Computed values

Q: What does vdW-DF-C09 give for rutile MgF2 [P42/mnm]?
A: The volume of the unit cell (6 atoms) is 66.49 Å³.

Q: What does HSE06+D3 give for Fe$_{7}$C$_{3}$ [Pnma]?
A: The volume of the unit cell (Z = 4) is 384.8 Å³.